LiSbTeO6 in R3 / HSE06 / theoretical band-gap energy: 3.23 eV
Pt$_{9}$Sc$_{5}$Si$_{7}$ in P$\bar{6}$, #174, (11$\bar{2}$1) slab / r²SCAN / γ$_{surf}$: 1.77 J/m²